First-principles data

ordered Cd0.2Mg0.4Zn0.4O (C2, No. 5) by r2SCAN → unit cell volume (20 atoms) 252.3 Å³
AuGa (Pm-3m, No. 221) by r2SCAN → unit cell volume (Z = 1) 34.92 Å³
COSe (R3m, No. 160) by HSE06+D3(BJ) → unit cell volume (hexagonal axes) 209.5 Å³, number of formula units Z 3
Sc2InO (R-3m, No. 166) by TM → unit cell volume (hexagonal axes) 200.5 Å³, number of formula units Z 3
YAgS2 (P2/m, No. 10) by r2SCAN → unit cell volume 186.9 Å³, number of formula units Z 2
YRe2 (P6_3/mmc, No. 194) by PET-MAD-S 1.6 (machine-learned potential) → unit cell volume (12 atoms) 226.0 Å³, volume per atom 18.83 Å³
MoCrSi4 (C2/m) by r2SCAN+rVV10 → unit cell volume (12 atoms) 149.7 Å³
Sc5In2N7 (C2/m) by MACE-MPA-0 (machine-learned potential) → unit cell volume (28 atoms) 330.7 Å³
ZnS (P63mc) by r2SCAN → unit cell volume 625.7 Å³, number of atoms in the cell 32, volume per atom 19.55 Å³
Pt3AgB (P3m1, No. 156) by PBE → unit cell volume 71.85 Å³, number of atoms in the cell 5
ZrS (P4/nmm) by optB88-vdW → unit cell volume 72.64 Å³, number of formula units Z 2
InBAl2N4 (P3m1) by PBE → unit cell volume (8 atoms) 85.99 Å³
Cs3La3S3Te2Se (Cm, No. 8) by HISS → unit cell volume (Z = 2) 875.9 Å³
Cd2SeTe (P3m1, No. 156) by RPBE+D3+SOC → unit cell volume 130.0 Å³, number of formula units Z 1
LaTlS2 (R-3m, No. 166) by LDA → unit cell volume (hexagonal axes, Z = 3) 324.7 Å³, volume per atom 27.05 Å³
PbGeSiS6 (P2, No. 3) by SevenNet-l3i5 (machine-learned potential) → unit cell volume (Z = 1) 301.8 Å³
K2HF (R-3m, No. 166) by r2SCAN → unit cell volume (hexagonal axes) 244.3 Å³, number of atoms in the cell 12
MgPt2In (P4/mmm, No. 123) by PBEsol → unit cell volume (Z = 1) 65.13 Å³
molybdenum triselenide (P6_322, No. 182) by r2SCAN → unit cell volume 186.8 Å³, number of formula units Z 2, volume per atom 23.35 Å³
Ba11InSb2As7 (Iba2, No. 45) by r2SCAN+rVV10 → unit cell volume 2957 Å³, number of atoms in the cell 84, volume per atom 35.20 Å³
LuZnGa2 (P4/mmm, No. 123) by HSE06 → unit cell volume (Z = 1) 72.75 Å³
AgGa2PSe2 (I-4m2) by r2SCAN+rVV10 → unit cell volume (Z = 2) 275.4 Å³
SrPtGa6 (P4/mmm, No. 123) by rSCAN → unit cell volume (Z = 1) 155.7 Å³, volume per atom 19.47 Å³
MgZnCd2S2Se2 (Pm, No. 6) by SCAN+rVV10 → unit cell volume 195.2 Å³, number of formula units Z 1